Simulation summary

Formula	Space group	System	Functional	Remark	Result
ThCd2Sn	P4/mmm	-	DFT (r2SCAN)	-	calculated band gap 0.00 eV
monoclinic Zn3TeS2 (101) surface	Cc, No. 9	terminated by Zn over ZnTeS2, from the bulk band edges	DFT (r2SCAN)	-	surface ionization potential 5.79 eV
VPtS2Se2	C2/m	sheet, 1 layer	r²SCAN+D3(BJ)	-	cleavage energy E_cl 0.46 J m-2
RbYMgBr6	P-31c	-	r²SCAN+rVV10	-	average partial charge on rubidium by Bader partitioning 0.87 e; average partial charge on yttrium by Bader partitioning 2.10 e; average partial charge on magnesium by Bader partitioning 1.72 e; average partial charge on bromine by Bader partitioning -0.78 e
Si3N4(10-10) [P31c]/Ge(110) [Fd-3m] junction	-	-	r²SCAN+rVV10	-	work of separation W_sep 1.82 J m-2; minimum interfacial distance 1.88 angstrom; dipole potential step across the interface -0.11 eV
orthorhombic Sc2Se3	Fddd, No. 70	ε_biax = -1% in the (001) plane	hybrid DFT (HSE06)	-	longest Se bond length in the first coordination shell 2.730 angstrom; out-of-plane strain normal to (001) 0.508 %
Sr2CaPd4Ga3	P-4m2	-	DFT (r2SCAN)	-	reflectance at a wavelength of 450 nm 42 %; reflectance at a wavelength of 550 nm 54 %; reflectance at a wavelength of 633 nm 62 %; reflectance at a wavelength of 650 nm 63 %
VCoP	Pnma	-	DFT (r2SCAN)	-	magnetic moment per atom 0.00 μ_B/atom
orthorhombic Sr2CuSn3	Fmmm, No. 69	-	DFT (r2SCAN)	-	bulk resistivity times mean free path along the axis where the product is largest 136 ×10⁻¹⁶ Ω m²
cubic CaMnO2	Fd-3m, No. 227	-	r²SCAN+U shifted to the HSE06 gap	-	refractive index n (λ → ∞) 1.94; optical permittivity ε_opt 3.75; n(589 nm) 1.97; Abbe's number 35; absorption threshold for vertical transitions at α = 1 μm⁻¹ 4.48 eV; calculated excess of the optical onset over the energy gap 0.58 eV
In4As3P	Pmm2	(001) surface, ending in half a plane of In over 2 As, from the bulk band edges	r²SCAN+rVV10	-	surface electron affinity χ 4.42 eV
film of NbPd3 on c-BN(001)	-	-	DFT (r2SCAN)	-	interface energy per unit area 3.84 J m-2
orthorhombic CaBi2O4 (010) surface	Fdd2, No. 43	film 14.9 angstroms in thickness	HISS+SOC	-	surface ionization potential 5.50 eV
cubic Au2AgIn	Fm-3m, No. 225	-	DFT (r2SCAN)	-	Au 5d projected DOS at the Fermi level (states/eV per Au atom) 0.073; Ag 4d projected DOS at the Fermi level (states/eV per Ag atom) 0.053; In 5s projected DOS at the Fermi level (states/eV per In atom) 0.13; In 5p projected DOS at the Fermi level (states/eV per In atom) 0.39
monoclinic ordered Bi2Te0.5S2.5	C2/m, No. 12	-	r²SCAN+SOC	The undoped crystal's own electrons and holes change the coefficient by 10 μV/K or more up to 10¹⁸ per cm³ at 300 K, up to 10²⁰ at 600 K and up to 10²⁰ at 900 K, and the second set's often at heavier doping and lower temperature too. Those values, of which some even have their sign reversed, hang on the gap, and on giving electrons and holes the same relaxation time. r2SCAN usually makes a gap too narrow. HSE06 gives these bands a gap of 0.33 eV	thermopower S (undoped, best-conducting direction, 300 K) -368 μV K⁻¹; thermopower S (undoped, best-conducting direction, 600 K) -220 μV K⁻¹; thermopower S (undoped, best-conducting direction, 900 K) -167 μV K⁻¹; intrinsic thermopower along the second most conductive direction at 600 K -220 μV K⁻¹; intrinsic thermopower along the second most conductive direction at 900 K -188 μV K⁻¹
tetragonal Sr2InO3F	P4/nmm, No. 129	-	r²SCAN shifted to the HSE06 gap	-	absorption threshold for vertical transitions at α = 1 μm⁻¹ 4.55 eV; calculated excess of the optical onset over the energy gap 0.99 eV; absorption threshold for vertical transitions at α = 10 μm⁻¹ 5.29 eV; direct absorption coefficient at 589 nm 0.00 per μm; ideal PCE at 0.5 μm absorber thickness (direct transitions only) 0.0 %
tetragonal NiPt5Fe2	I4/mmm, No. 139	-	BLYP	doubtful: it includes the strain energy of another functional's geometry	ΔH_f -0.14 eV per atom
La5Ge3S	P63/mcm	-	DFT (r2SCAN)	-	La 5d projected DOS at the Fermi level (states/eV per La atom) 0.76; La 4f projected DOS at the Fermi level (states/eV per La atom) 0.061; Ge 4s projected DOS at the Fermi level (states/eV per Ge atom) 0.007; Ge 4p projected DOS at the Fermi level (states/eV per Ge atom) 0.11; S 3p projected DOS at the Fermi level (states/eV per S atom) 0.031
tetragonal CrFe6Ge (101) surface	P4/mmm, No. 123	terminated by half a plane of CrGe over 2 Fe	DFT (r2SCAN)	-	average surface stress (f_xx + f_yy)/2 (positive in tension) 1.8 N/m
tetragonal La2PdPt4Ga3	P-4m2, No. 115	-	DFT (r2SCAN)	-	absolute value of the nuclear quadrupole coupling constant of palladium 24.8 MHz; frequency of the uppermost Pd NQR line 7.44 MHz
rhombohedral Cs3Y2(NH2)9	R-3c, No. 167	-	hybrid DFT (HSE06)	-	optical permittivity ε_opt 2.86; real part of the refractive index 1.69; linear birefringence 0.002; R (below E_g) 0.066; electronic part of the polarisability (α_el) 35.7 Å³ per formula unit
monoclinic La6Au2ON	P2_1/c, No. 14	-	r²SCAN+rVV10	-	shear modulus G 26.8 GPa; Young's modulus (Y) 71.8 GPa; Poisson's ratio 0.34; crystallographic density D_x 8.27 g cm⁻³; inverse volume compressibility 74.3 GPa; elastic anisotropy (universal index) 0.12
monoclinic Sr5Ga4	C2/m, No. 12	-	DFT (r2SCAN)	-	bandwidth of hyperbolic dispersion 0.00 eV; average interband contribution to Im(ε) in the 800–2500 nm range 22
orthorhombic Sr3AlSb3	Cmce, No. 64	Sb_i defect	hybrid DFT (HSE06)	-	E(+/-) - E_VBM 0.65 eV; E_CBM - E(+/-) 0.37 eV
YSc5N6	C2/m	at 600 K	DFT (r2SCAN)	-	frequency ω at which the normalized cumulative κ_L reaches 50% 100 cm⁻¹; frequency ω at which the normalized cumulative κ_L reaches 90% 321 cm⁻¹
LiNi2AtO6	R3	-	r²SCAN+U	-	At–O nearest-neighbor distance 2.01 angstrom; Li–O nearest-neighbor distance 2.02 angstrom; Ni–O nearest-neighbor distance 2.03 angstrom
amorphous 66.3HfO2·28.4SiO2·5.3Ta2O5	-	-	r²SCAN+rVV10	a learned potential made the glass	mass density ρ_m 7.16 g cm⁻³
orthorhombic La2Pt5Zn3	Ibam, No. 72	-	DFT (r2SCAN)	-	ħω_p (intraband, unscreened) 2.90 eV; minimum unscreened plasma energy over polarizations 2.29 eV; lowest bulk plasmon energy 11.84 eV; solar absorptance of an opaque sample 41 %; T_lum (film thickness 10 nm) 22 %; bandwidth of hyperbolic dispersion 0.00 eV
MnPSe4	C2/m	at 300 K	r²SCAN+rVV10	metallic, and in good metals electrons carry most of the heat; the lattice part leaves out scattering by electrons, so may be too high	a-axis phonon thermal conductivity κ_ph 1.8 W m-1 K-1; lattice thermal conductivity along [010] 12 W m-1 K-1; lattice thermal conductivity along the c axis 15 W m-1 K-1
SrPd4Bi12	Im-3	-	r²SCAN+rVV10	-	elastic modulus c11 113 GPa; elastic modulus c12 48.1 GPa; elastic modulus c44 12.2 GPa
MgHf6In	P4/mmm	-	DFT (r2SCAN)	-	ħω_p (intraband, unscreened) 2.68 eV; lowest bulk plasmon energy 14.28 eV; plasmonic quality factor −ε_1/ε_2 at 633 nm 0.13; solar absorptance of an opaque sample 39 %; T_lum (film thickness 10 nm) 22 %; bandwidth of hyperbolic dispersion 0.00 eV
Y2FeNiAl4	Amm2	-	DFT (r2SCAN)	-	shear modulus G 53.6 GPa; Young's modulus (Y) 134 GPa; Poisson's ratio 0.25; crystallographic density D_x 4.59 g cm⁻³; inverse volume compressibility 88.6 GPa; elastic anisotropy (universal index) 0.60